According to DFT (r2SCAN), AcRuIrGe₂ (I4̄m2) has an energy above the convex hull of 0.0 meV/atom, a cohesive energy of the solid of 5.72 eV per atom, a density of states at the Fermi level of 0.44 per eV per atom, a band value of the electronic specific heat coefficient of 5.15 mJ/(mol K²), a mass density of 11.18 g/cm3 and a heat of formation with spin-orbit effects included of -0.772 eV per atom.
At the PBEsol+DMFT level, NbTa₂W₃ (P4/mmm) shows a Sommerfeld parameter γ of 10.764 mJ/(mol K²).
According to DFT (r2SCAN), ordered SrIn₀.₅Ga₁.₅Al₂ (P4̄m2) has an energy above the convex hull of 45 meV/atom, a cohesive energy of the solid of 3.26 eV per atom, a density of states at the Fermi level of 0.23 per eV per atom, a band value of the electronic specific heat coefficient of 2.65 mJ/(mol K²) and a mass density of 4.54 g/cm3.
According to DFT (r2SCAN), ordered Ba₀.₅Sr₀.₅Si₂ (C222₁) has an average linear CTE at 300 K of 11.22 ×10⁻⁶ K⁻¹, a mean Gruneisen parameter ⟨γ⟩ (300 K) of 1.316, a heat capacity C_p at 300 K of 69.03 J/(mol K) and an entropy at 298.15 K of 93.06 J/(mol K).
At the PBEsol+DMFT level, W₃Ta₂TiAl₂ (Pm) shows a Sommerfeld parameter γ of 19.192 mJ/(mol K²).
At the DFT (r2SCAN) level, AgCrSnSe4 (Imma) shows a molar heat capacity at constant volume at 50 K of 60.9 J/(mol K), a molar heat capacity at constant volume at 100 K of 120.4 J/(mol K), a molar heat capacity at constant volume at 200 K of 156.8 J/(mol K), a molar heat capacity at constant volume at 298 K of 166.6 J/(mol K), a molar heat capacity at constant volume at 600 K of 172.2 J/(mol K) and a molar heat capacity at constant volume at 1000 K of 173.6 J/(mol K).
At the r²SCAN+U level, Ba4NdMn3O12 (R-3m) shows a molar heat capacity at constant volume at 50 K of 106 J/(mol K), a molar heat capacity at constant volume at 100 K of 212 J/(mol K), a molar heat capacity at constant volume at 200 K of 344 J/(mol K), a molar heat capacity at constant volume at 298 K of 410 J/(mol K), a molar heat capacity at constant volume at 600 K of 472 J/(mol K) and a molar heat capacity at constant volume at 1000 K of 488 J/(mol K).
At the r²SCAN+U, harmonic level, LN-type ZnTiO₃ (element: Zn) shows a ratio of upper to lower edge of the lowest phonon band gap (r2SCAN+U, 1 if no gap) of 1.03, a zero-point vibrational energy (ZPVE) calculated with r2SCAN+U of 65.9 meV/atom, a vibrational entropy at 298 K (r2SCAN+U) of 93.5 J/(mol K), a mean zinc vibration frequency ⟨ω⟩ at the r²SCAN+U level of 167 cm-1, a ⟨F⟩_Zn (r2SCAN+U) of 139 N/m and a one-dimensional root-mean-square displacement of zinc at 0 K from r2SCAN+U of 0.0432 angstrom. As measured, ZnTiO3 (R-3) has a standard entropy of 95 J/(mol K) (298 K).
At the DFT (r2SCAN) level, Ba₁₄Au₆N₃ (P3m1) shows an energy above the convex hull of 31 meV/atom, a cohesive energy of the solid of 3.38 eV per atom, a density of states at the Fermi level of 0.55 per eV per atom, a band value of the electronic specific heat coefficient of 30.1 mJ/(mol K²), a mass density of 6.12 g/cm3 and a heat of formation with spin-orbit effects included of -0.622 eV per atom.
At the r²SCAN+rVV10 level, amorphous Si66Zn34 oxide (remark: a learned potential made the glass) shows a vibrational entropy at 300 K of 2.03 k_B per atom and a zero-point energy per atom of 92.5 meV/atom.
According to PBEsol+DMFT, CoNi₂Cu (P4/mmm) has a Sommerfeld parameter γ of 82.20 mJ/(mol K²).
According to PET-OMAD-S (machine-learned potential), NiPd3Si8 (Pm-3m) has an average linear CTE at 300 K of 9.121 ×10⁻⁶ K⁻¹, a mean Gruneisen parameter ⟨γ⟩ (300 K) of 1.504, a heat capacity C_p at 300 K of 271.1 J/(mol K) and an entropy at 298.15 K of 322.3 J/(mol K).
According to DFT (r2SCAN), MnCo₂ (C2/m) has an energy above the convex hull of 67 meV/atom, a cohesive energy of the solid of 4.31 eV per atom, a density of states at the Fermi level of 0.55 per eV per atom, a band value of the electronic specific heat coefficient of 3.90 mJ/(mol K²) and a mass density of 8.08 g/cm3.
At the DFT (r2SCAN) level, Mg₉InGa₂ (P4/mmm) shows an energy above the convex hull of 31 meV/atom, a cohesive energy of the solid of 2.04 eV per atom, a density of states at the Fermi level of 0.39 per eV per atom, a band value of the electronic specific heat coefficient of 11.2 mJ/(mol K²) and a mass density of 3.15 g/cm3.
According to DFT (r2SCAN), RhPdGe (Pnma) has an energy above the convex hull of 0.0 meV/atom, a cohesive energy of the solid of 4.99 eV per atom, a density of states at the Fermi level of 0.47 per eV per atom, a band value of the electronic specific heat coefficient of 3.30 mJ/(mol K²) and a mass density of 10.67 g/cm3.
According to r²SCAN+rVV10, harmonic, Ag₂MgSiSe₄ (I4̄2m) has an ω_max (r2SCAN) of 437 cm-1, a phonon entropy at 298 K calculated with r2SCAN of 312.0 J/(mol K), a softest unstable phonon frequency calculated with the r2SCAN functional (negative, or 0 if there is none) of 0 cm-1, a single-axis r.m.s. atomic displacement √⟨u²⟩ of Ag at T = 0 K (r2SCAN meta-GGA) of 0.0582 angstrom, a r2SCAN Ag-projected mean phonon frequency ⟨ω⟩ of 74 cm-1 and a vdW-corrected r2SCAN mean force constant ⟨k⟩ of Ag atoms of 53.5 N/m.
According to PBEsol+DMFT, ZrTiZn (I4mm) (on the lattice of ZrTiAg) has a Sommerfeld parameter γ of 11.565 mJ/(mol K²).
At the r²SCAN+rVV10 level, Zr₂BiSb (P6₃/mmc) shows an energy above the convex hull of 39 meV/atom, a cohesive energy of the solid of 4.97 eV per atom, a density of states at the Fermi level of 0.37 per eV per atom, a band value of the electronic specific heat coefficient of 3.44 mJ/(mol K²), a mass density of 8.36 g/cm3 and a heat of formation with spin-orbit effects included of -0.634 eV per atom.
According to harmonic phonons in HSE06 (as a correction to r²SCAN's), Ta₂NbB₃O₁₂ (I4₁/amd) has an ω_upper/ω_lower of the lowest phonon gap (HSE06, 1 if none) of 1.03, an E_ZPE from HSE06 phonons of 103.1 meV/atom, a phonon entropy at 298 K calculated with the HSE06 hybrid functional of 203 J/(mol K) and a heat capacity at 298 K in the harmonic approximation (HSE06) of 263 J/(mol K).
At the DFT (r2SCAN) level, Mn₄FeGa (C2/m) shows an energy above the convex hull of 4 meV/atom, a cohesive energy of the solid of 3.51 eV per atom, a density of states at the Fermi level of 0.40 per eV per atom, a band value of the electronic specific heat coefficient of 5.70 mJ/(mol K²) and a mass density of 7.17 g/cm3.
According to PBEsol+DMFT, the (101̄0) surface plane of FeB₂ (P6₃/mmc) (4.8 Å film) has a Sommerfeld parameter γ of 8.667 mJ/(mol K²).
According to DFT (r2SCAN), Nb5RuPt4 (P4/mmm) has an energy above the convex hull of 41 meV/atom, a cohesive energy of the solid of 6.71 eV per atom, a density of states at the Fermi level of 0.76 per eV per atom, a band value of the electronic specific heat coefficient of 17.9 mJ/(mol K²), a mass density of 13.89 g/cm3 and a heat of formation with spin-orbit effects included of -0.583 eV per atom.
At the PBEsol+DMFT level, WCo₃ (P4/mmm) shows a Sommerfeld parameter γ of 46.32 mJ/(mol K²).
According to DFT (r2SCAN), SrMgP3O2N5 (P21/c) has a S_vib at 50 K of 10 J/(mol K), a S_vib at 100 K of 37 J/(mol K), a S_vib at 200 K of 103 J/(mol K), a S_vib at 298 K of 166 J/(mol K), a S_vib at 600 K of 319 J/(mol K) and a S_vib at 1000 K of 456 J/(mol K).
According to DFT (r2SCAN), CaYPd₆ (P4/mmm) has an energy above the convex hull of 27 meV/atom, a cohesive energy of the solid of 4.55 eV per atom, a density of states at the Fermi level of 0.65 per eV per atom, a band value of the electronic specific heat coefficient of 12.32 mJ/(mol K²) and a mass density of 9.28 g/cm3.
At the DFT (r2SCAN) level, Y₄AgSe₂S (P2/m) shows an energy above the convex hull of 52 meV/atom, a cohesive energy of the solid of 5.03 eV per atom, a density of states at the Fermi level of 0.60 per eV per atom, a band value of the electronic specific heat coefficient of 11.36 mJ/(mol K²) and a mass density of 5.68 g/cm3.
According to DFT (r2SCAN), SnNb₃O₆ (P6₃/mcm) has an energy above the convex hull of 202 meV/atom, a cohesive energy of the solid of 6.27 eV per atom, a density of states at the Fermi level of 0.24 per eV per atom, a band value of the electronic specific heat coefficient of 5.8 mJ/(mol K²), a mass density of 5.79 g/cm3 and a heat of formation with spin-orbit effects included of -2.307 eV per atom.
At the r²SCAN, harmonic level, ZnZr4N3 (P63/mmc) shows a first phonon band gap edge ratio from r2SCAN (upper/lower, 1 when there is no gap) of 1.65, a zero-point energy (r2SCAN) of 53.5 meV/atom and a phonon entropy at 298 K calculated with r2SCAN of 188.8 J/(mol K).
According to DFT (r2SCAN), ordered Sc₃.₅In₁.₅N (Cmmm) has an energy above the convex hull of 34 meV/atom, a cohesive energy of the solid of 4.86 eV per atom, a density of states at the Fermi level of 0.47 per eV per atom, a band value of the electronic specific heat coefficient of 6.66 mJ/(mol K²) and a mass density of 5.11 g/cm3.
At the DFT (r2SCAN) level, TaNb₆Mo (Cmmm) shows an energy above the convex hull of 25 meV/atom, a cohesive energy of the solid of 6.55 eV per atom, a density of states at the Fermi level of 1.17 per eV per atom, a band value of the electronic specific heat coefficient of 22.00 mJ/(mol K²), a mass density of 9.80 g/cm3 and a heat of formation with spin-orbit effects included of -0.027 eV per atom.
At the DFT (r2SCAN) level, Co₅Pt₂ (C2/m) shows an energy above the convex hull of 56 meV/atom, a cohesive energy of the solid of 5.06 eV per atom, a density of states at the Fermi level of 0.79 per eV per atom, a band value of the electronic specific heat coefficient of 13.02 mJ/(mol K²), a mass density of 13.23 g/cm3 and a heat of formation with spin-orbit effects included of -0.060 eV per atom.
According to PBEsol+DMFT, RhCo5 (P4/mmm) (on the lattice of RhCu5) has a Sommerfeld parameter γ of 116.88 mJ/(mol K²).